Simulation summary

Compound; Space group; Theory; Result
NaAgGeS₃; Cc, #9; HSEsol; "volume of the unit cell 557.8 Å³; number of atoms in the cell 24"
BaAg2TiSe4; I222; PBEsol; volume of the unit cell (Z = 2) 414.3 Å³
La₂AlSi₂; Immm, #71; vdW-DF-cx; "volume of the unit cell 229.4 Å³; number of formula units Z 2"
La₄Tl₃; R-3, #148; HISS; volume of the unit cell (hexagonal axes, Z = 6) 1365 Å³
CdHg₄Te₅; I-4m2, #119; Stillinger-Weber (force field); "volume of the unit cell 675.1 Å³; number of atoms in the cell 20"
SbCrO₃; R3c, #161; CHGNet 0.3.0 (machine-learned potential); "volume of the unit cell (hexagonal axes) 383.5 Å³; number of formula units Z 6"
BaTh₂P₂Se₂; I-4, #82; r2SCAN+rVV10; volume of the unit cell (28 atoms) 729.4 Å³
NiAgCuIn; Pmmm; vdW-DF-cx; "volume of the unit cell 58.79 Å³; number of formula units Z 1"
CaRhF₆; P312, #149; r2SCAN; "volume of the unit cell 114.6 Å³; number of formula units Z 1"
RbF·H₂O; Pmma, #51; r2SCAN; "volume of the unit cell 145.6 Å³; number of formula units Z 2"
KNaTaNbO₆; Pmmm, #47; PBE; "volume of the unit cell 128.2 Å³; number of formula units Z 1"
Pd5Ag; P4/mmm; EAM (force field); volume of the unit cell (Z = 1) 90.43 Å³
CaIr3B2; P6/mmm; r2SCAN; "volume of the unit cell 79.56 Å³; number of formula units Z 1; volume per atom 13.26 Å³"
BaV2P2; I4/mmm; r2SCAN+SOC; "volume of the unit cell 197.3 Å³; number of formula units Z 2"
Y₂C₃N₆; C2/m, #12; vdW-DF-C09; "volume of the unit cell 274.4 Å³; number of formula units Z 2"
HfNbCAl; P6₃mc, #186; r2SCAN; "volume of the unit cell 123.5 Å³; number of formula units Z 2"